* LiCu2PS4 (No. 31): a learned potential, harmonic, on a structure that the potential relaxed and DFT didn't first phononic band gap edge ratio from a machine-learned interatomic potential (upper/lower, 1 when there is no gap) 1.08, ZPE (MLIP) 48.1 meV/atom, vibrational entropy at 298 K by a learned potential 213.6 J/(mol K)
* LaYMgO4 (Pnma): PET-MAD, harmonic, on a structure that the potential relaxed and DFT didn't first phononic band gap edge ratio from a machine-learned interatomic potential (upper/lower, 1 when there is no gap) 1, ZPE (MLIP) 56.6 meV/atom, vibrational entropy at 298 K by a learned potential 153.3 J/(mol K)